crystal, space group, system, method, remark, result, observed
InZn2Sr3, No. 65, -, r2SCAN, -, E_hull 48 meV per atom; crystal binding energy relative to isolated atoms 2.08 eV/atom; electronic density of states at the Fermi level N(EF) 0.65 per eV per atom; unenhanced Sommerfeld coefficient γ 9.12 mJ/(mol K²); D_calc 4.56 g/cc, -
Pt5La2B, No. 107, -, r2SCAN, -, E_hull 72 meV per atom; crystal binding energy relative to isolated atoms 6.29 eV/atom; electronic density of states at the Fermi level N(EF) 0.23 per eV per atom; unenhanced Sommerfeld coefficient γ 4.32 mJ/(mol K²); D_calc 13.29 g/cc; E_form (SOC) -0.935 eV/atom, -
PdCoNi4Se8, No. 216, -, r2SCAN, -, E_hull 24 meV per atom; crystal binding energy relative to isolated atoms 3.75 eV/atom; electronic density of states at the Fermi level N(EF) 0.37 per eV per atom; unenhanced Sommerfeld coefficient γ 12.0 mJ/(mol K²); D_calc 6.64 g/cc, -
BaMg2Si2, I4/mmm, -, r2SCAN, -, CV at 50 K 27.0 J/(mol K); CV at 100 K 68.0 J/(mol K); CV at 200 K 104.0 J/(mol K); CV at 298 K 114.5 J/(mol K); CV at 600 K 122.0 J/(mol K); CV at 1000 K 124.0 J/(mol K), -
NiAgF3, No. 167, -, r2SCAN+U, -, CV at 50 K 32.0 J/(mol K); CV at 100 K 64.5 J/(mol K); CV at 200 K 98.0 J/(mol K); CV at 298 K 110.5 J/(mol K); CV at 600 K 121.0 J/(mol K); CV at 1000 K 123.5 J/(mol K), -
chromium(III) selenide (Cr2Se3), No. 163, -, r2SCAN, -, CV at 50 K 30.0 J/(mol K); CV at 100 K 75.0 J/(mol K); CV at 200 K 108.0 J/(mol K); CV at 298 K 116.5 J/(mol K); CV at 600 K 122.5 J/(mol K); CV at 1000 K 124.0 J/(mol K), Cr2Se3 (γ): heat capacity = 122.9 J/(mol K) (298.15 K)
NiAl3 with Fe on 2 of 8 Ni sites and In on 12 of 24 Al sites, -, -, r2SCAN, it fails the test of stability, volume change on formation from the elements -7.40 %; enthalpy of formation -0.145 eV/atom; E(compound) − E(competing phases) 0.19 eV/atom, -
PbOs2Ce6, No. 12, -, r2SCAN, -, E_hull 20 meV per atom; crystal binding energy relative to isolated atoms 5.09 eV/atom; electronic density of states at the Fermi level N(EF) 1.73 per eV per atom; unenhanced Sommerfeld coefficient γ 36.63 mJ/(mol K²); D_calc 10.16 g/cc; E_form (SOC) -0.319 eV/atom, -
Na2PuZrTe4, P2/m, -, r2SCAN+rVV10, -, E_hull 19 meV per atom; crystal binding energy relative to isolated atoms 3.97 eV/atom; electronic density of states at the Fermi level N(EF) 0.45 per eV per atom; unenhanced Sommerfeld coefficient γ 8.40 mJ/(mol K²); D_calc 6.15 g/cc; E_form (SOC) -1.204 eV/atom, -
UPa2K2Se6, No. 12, -, r2SCAN+rVV10, -, E_hull 51 meV per atom; crystal binding energy relative to isolated atoms 5.03 eV/atom; electronic density of states at the Fermi level N(EF) 0.23 per eV per atom; unenhanced Sommerfeld coefficient γ 5.9 mJ/(mol K²); D_calc 5.86 g/cc; E_form (SOC) -1.579 eV/atom, -
Ir3La6Se, No. 11, -, r2SCAN, -, E_hull 19 meV per atom; crystal binding energy relative to isolated atoms 5.76 eV/atom; electronic density of states at the Fermi level N(EF) 0.61 per eV per atom; unenhanced Sommerfeld coefficient γ 14.3 mJ/(mol K²); D_calc 8.25 g/cc; E_form (SOC) -0.993 eV/atom, -
Ti2NiCu3, Fddd, -, r2SCAN, -, E_hull 77 meV per atom; crystal binding energy relative to isolated atoms 4.43 eV/atom; electronic density of states at the Fermi level N(EF) 0.28 per eV per atom; unenhanced Sommerfeld coefficient γ 4.02 mJ/(mol K²); D_calc 7.46 g/cc, -
AmLi4Sb2, No. 166, -, r2SCAN, -, E_hull 13 meV per atom; crystal binding energy relative to isolated atoms 2.79 eV/atom; electronic density of states at the Fermi level N(EF) 0.12 per eV per atom; unenhanced Sommerfeld coefficient γ 1.96 mJ/(mol K²); D_calc 5.49 g/cc; E_form (SOC) -0.819 eV/atom, -
BaSr2SnO, P4/mmm, -, r2SCAN+rVV10, -, E_hull 28 meV per atom; crystal binding energy relative to isolated atoms 4.18 eV/atom; electronic density of states at the Fermi level N(EF) 0.014 per eV per atom; unenhanced Sommerfeld coefficient γ 0.15 mJ/(mol K²); D_calc 5.17 g/cc; E_form (SOC) -1.693 eV/atom, -
GaAlZnV, No. 25, 2/2 superlattice, PBEsol+DMFT, -, electronic specific heat coefficient 6.956 mJ/(mol K²), -
Zn3Al4, C2/m, -, r2SCAN, -, E_hull 70 meV per atom; crystal binding energy relative to isolated atoms 2.61 eV/atom; electronic density of states at the Fermi level N(EF) 0.35 per eV per atom; unenhanced Sommerfeld coefficient γ 5.67 mJ/(mol K²); D_calc 4.58 g/cc, -